r2SCAN+rVV10 with HSE06 band edges run on tetragonal ordered Mg0.75Cd0.25Te in #115, Li replacing Cd (Li_{Cd}), at the allowed chemical potentials that minimize its formation energy (remark: further charges may be stable) finished: ΔE_f(q = +1) with the Fermi energy at the VBM = 1.06 eV, ΔE_f(q = 0) with the Fermi energy at the VBM = 0.92 eV, ΔE_f(q = -1) with the Fermi energy at the VBM = 1.54 eV
PBEsol run on Y2VIr3 in R-3m, neutral Y vacancy, 24-atom cell, from the pure elements finished: defect formation energy = 3.55 eV
r2SCAN run on tetragonal GaHfPd6 in #123 finished: magnitude of C_Q(Ga) = 3.16 MHz, highest Ga NQR frequency = 1.58 MHz
HSE06 run on tetragonal CoKO2 in #129 (remark: not the ground state; without LO-TO splitting) finished: highest optical phonon frequency at Γ = 811 cm⁻¹
r2SCAN run on monoclinic ordered Mg0.5Zn0.5AgGa in #11 finished: volume = 18.2 Å3/atom
r2SCAN run on tetragonal calcium chromate (CaCrO4) in #88 finished: Bader volume averaged over Ca sites = 11.8 Å³, Bader volume averaged over Cr sites = 6.6 Å³, Bader volume averaged over O sites = 13.9 Å³
r2SCAN+U+rVV10 run on monoclinic Cl2Ni2O3Te in #11 finished: asymptotic Curie temperature = -50 K
r2SCAN run on Hf2Ta2HgSi in F222, (010) surface finished: surface energy σ = 2.33 J/m²
HSE06+SOC run on AgP15 in P-1, electrons finished: max. power factor/τ (T = 300 K) = 9.0 ×10¹⁰ W/(m K² s), max. power factor/τ (T = 600 K) = 20 ×10¹⁰ W/(m K² s), max. power factor/τ (T = 900 K) = 28 ×10¹⁰ W/(m K² s)
r2SCAN+rVV10 run on rhombohedral tristrontium dibismuthide (Sr3Bi2) in #148, evaluated at temperature T = 300 K (remark: metallic, and in good metals electrons carry most of the heat; the lattice part leaves out scattering by electrons, so may be too high) finished: phonon thermal conductivity = 0.96 W/(m K), isotope-pure lattice thermal conductivity (LTC) = 0.96 W/(m K), phonon thermal conductivity κ_ph in grains of size 100 nm = 0.70 W/(m K), lattice contribution to the thermal diffusivity = 0.93 mm²/s, C_V = 1.03 MJ/(m³ K), heat-capacity-weighted anharmonic phonon linewidth as a percentage of frequency = 1.8
r2SCAN run on cubic AlFeNbNi in #216 finished: avg. Bader charge (Nb) = 0.99 e, avg. Bader charge (Fe) = -1.21 e, avg. Bader charge (Ni) = -1.23 e, avg. Bader charge (Al) = 1.45 e
r2SCAN+rVV10 run on orthorhombic Bi3Pd2Sr3 in #63 finished: C11 = 95.7 GPa, C12 = 33.3 GPa, C13 = 41.7 GPa, C22 = 83.9 GPa, C23 = 29.2 GPa, C33 = 87.9 GPa
r2SCAN run on Ba3CrN3 in Cmcm finished: unscreened plasma frequency = 1.25 eV, root-mean-square Fermi velocity = 1.90 ×10⁵ m/s, product of resistivity and mean free path = 66.1 ×10⁻¹⁶ Ω m², smallest principal plasma frequency = 1.14 eV, maximum Drude plasma frequency = 1.37 eV, best-axis ρλ = 57.2 ×10⁻¹⁶ Ω m²
r2SCAN run on hexagonal C2GaGeMn4 in #187 finished: μ_Ge = -0.08 μ_B
r2SCAN+rVV10 shifted to the HSE06 gap run on Rb5AmO4 in Pmmn finished: long-wavelength refractive index = 1.79, optical dielectric constant = 3.19, n(589 nm) = 1.95, long-wavelength Δn = 0.021, birefringence at 589 nm = 0.054, direct absorption onset at α = 1 μm⁻¹ = 2.10 eV
r2SCAN run on Bi in place of Ge or Si at the interface of SiO2 on Si0.5Ge0.5(001), 0.81×10¹⁴ per cm² (remark: an idealized interface; this method failed its lab check) finished: impurity segregation energy (interface minus bulk Si0.5Ge0.5) = 0.05 eV